When tetragonal Pd3PtAu4 (#139) is calculated with r2SCAN, the ρ × λ (worst axis) is 11.8 ×10⁻¹⁶ Ω m².
When hexagonal K3Li2Ba3Al4O2(BO3)6F (#190) is calculated with r2SCAN, the density ρ is 3.20 g/cc.
We ran r2SCAN on rhombohedral dichromium triselenide (#148) and found that its DOS at EF is 0.031 per eV per atom.
We ran LDA on rhombohedral tantalum(IV) selenide (#166) (using the TaS2 cell parameters) and found that its calculated electronic band gap is 0.00 eV. In experiments on unstrained TaSe2 (2H, P63/mmc), the band gap is 0 eV (a metal, no gap).
When rhombohedral RhPd2Au (#166) is calculated with r2SCAN, the plasma frequency is 6.20 eV, the root mean square (RMS) electron velocity on the Fermi surface is 5.02 ×10⁵ m/s, the resistivity–mean free path product (ρλ) is 7.94 ×10⁻¹⁶ Ω m², the ωp,min is 5.45 eV, the largest principal plasma frequency is 6.55 eV and the ρ0λ along the best axis is 6.90 ×10⁻¹⁶ Ω m².
We ran r2SCAN on monoclinic Sc2(NH2)F5 (#5) and found that its B0 is 26 GPa.
We ran r2SCAN on CoNi6Zn (P4/mmm) and found that its saturation magnetisation μ_0M_s is 0.78 T and its spin polarisation at the Fermi level is -56 %.
We ran r2SCAN on orthorhombic KB3N2H12 (#63) and found that its H 1s orbital occupancy per atom is 0.8 and its normalized first moment of the occupied H 1s projected density of states about the VBM is -2.68 eV.
We ran r2SCAN on monoclinic SrZrSi2O7 (#14) and found that its density ρ is 3.91 g/cc, its E_compound − E_competing phases is 9 meV/atom and its cohesion energy is 6.68 eV atom⁻¹.
We ran r2SCAN on monoclinic Ca8Au2Al (#12) and found that its absorptive part of the interband relative permittivity at 0.5 eV is 75, its absorptive part of the interband relative permittivity at 0.75 eV is 55, its absorptive part of the interband relative permittivity at 1 eV is 37, its absorptive part of the interband relative permittivity at 1.25 eV is 26, its absorptive part of the interband relative permittivity at 1.5 eV is 18 and its absorptive part of the interband relative permittivity at 2 eV is 9.6.
When Ti5Si2P2 (Cmce) is calculated with r2SCAN, the abs. cross section per particle volume (small sphere in water, 400–700 nm) is 14 μm²/μm³ and the abs. cross section per particle volume (small sphere in water, 700–1350 nm) is 5.8 μm²/μm³.
We ran r2SCAN on rock-salt titanium mononitride (#225) and found that its ρ(300 K) is 16.6 μΩ·cm. In the lab, TiN (Fm-3m) shows a resistivity of 21.7 μΩ cm (face-centred cubic).
We ran HSE06 on rhombohedral Zr3VF15 (#167) and found that its maximum absolute local magnetic moment on V (atomic-sphere integration) is 1.57 μ_B.
We ran r2SCAN+rVV10 shifted to the HSE06 gap on K2CeSb2S6 (C2/m) and found that its calculated energy difference ΔE (absorption onset minus band gap) is 0.39 eV, its E_onset (direct absorption, α = 10/μm) is 2.05 eV, its direct absorption coefficient at 589 nm is 13 per μm and its ideal PCE at 0.5 μm absorber thickness (direct transitions only) is 18.9 %.
We ran r2SCAN+U on Cu11Mn13O32 (R32) and found that its density ρ is 5.56 g/cc and its E_compound − E_competing phases is 15 meV/atom.
We ran r2SCAN on CuMg2(AsO4)2 (P-1) and found that its u_rms(Cu) along a at 298 K is 0.069 Å, its RMS atomic displacement (Cu, b axis, 298 K) is 0.080 Å, its √⟨u_c²⟩ of Cu at 298 K is 0.097 Å, its u_rms(Mg) along a at 298 K is 0.088 Å, its RMS atomic displacement (Mg, b axis, 298 K) is 0.086 Å and its √⟨u_c²⟩ of Mg at 298 K is 0.082 Å.
When a vertical WTeSe/WTe2 heterostructure of monolayers is calculated with r2SCAN+rVV10 with HSE06 band edges, the CBM of WTeSe relative to WTe2 is -0.274 eV.
When rhombohedral ScAl(BO3)2 (#148) (T = 300 K) is calculated with r2SCAN, the phonon frequency at which cumulative κ_lat reaches 50% of the total is 138 cm^-1 and the phonon frequency at which cumulative κ_lat reaches 90% of the total is 314 cm^-1.
When the (131) surface of V2RuB2 (Cmmm) is calculated with r2SCAN, the work function is 4.27 eV.
When cubic UV2 (#227) ([001] axis strained uniaxially by +3%) is calculated with MACE-MPA-0 (machine-learned potential), the elastic strain energy is 2.505 meV/atom and the uniaxial stress (tension positive) is 1.541 GPa.
When orthorhombic lanthanum yttrium sulfide (#62) is calculated with r2SCAN+rVV10, the VB1–VB2 splitting is 0.15 eV.
When n-type carriers in rhombohedral CdAl4Sb4S (#160) is calculated with r2SCAN+SOC (remark: The undoped crystal's own electrons and holes change the coefficient by 10 μV/K or more up to 10¹⁸ per cm³ at 900 K, and the second set's often at heavier doping and lower temperature too. Those values hang on the gap, and on giving electrons and holes the same relaxation time. r2SCAN usually makes a gap too narrow. HSE06 gives these bands a gap of 1.14 eV), the maximum S²σ/τ at 600 K for abs(S) ≥ 100 μV/K is 4.3 ×10¹⁰ W/(m K² s).
We ran r2SCAN on Ru-99 Mossbauer data on monoclinic Bi2CuRuO6 (#14) and found that its ruthenium isomer shift referenced to metallic ruthenium is -0.11 mm/s, its electric quadrupole interaction parameter eQV_zz for ruthenium is -0.31 mm/s, its Vzz at the Ru nucleus is -4.06 ×10²¹ V/m² and its EFG asymmetry (Ru) is 0.10.
When orthorhombic La3Ni4As4 (#71) is calculated with r2SCAN, with independent particles, the thin-film extinction coefficient (k) at λ = 193 nm is 2.21, the film n at 193 nm is 1.87 and the thickness needed to block 193 nm light to OD 3 is 48 nm.